r2SCAN+rVV10 run on Ni2MnSe3 (P21/m) finished: average QTAIM atomic volume of Ni = 11.9 Å^3, average QTAIM atomic volume of Mn = 10.9 Å^3, average QTAIM atomic volume of Se = 26.1 Å^3
r²SCAN run on Pt5Pd2Co (I4/mmm, tetragonal) finished: average QTAIM atomic volume of Co = 9.6 Å^3, average QTAIM atomic volume of Pd = 14.2 Å^3, average QTAIM atomic volume of Pt = 16.1 Å^3
r²SCAN run on In3Pd4Sr2Ge (P-4m2, tetragonal) finished: average QTAIM atomic volume of Sr = 19.7 Å^3, average QTAIM atomic volume of Pd = 24.6 Å^3, average QTAIM atomic volume of In = 22.2 Å^3, average QTAIM atomic volume of Ge = 22.2 Å^3
r²SCAN run on AlInZr6 (Pm-3, cubic) finished: average QTAIM atomic volume of Zr = 20.1 Å^3, average QTAIM atomic volume of In = 28.8 Å^3, average QTAIM atomic volume of Al = 26.0 Å^3